Calculated properties

- V2SnC (space group R-3m): r²SCAN + SOC orbital moment μL of V for spins parallel to the c axis -0.008 Bohr magnetons, V orbital moment for magnetization along [110] -0.012 Bohr magnetons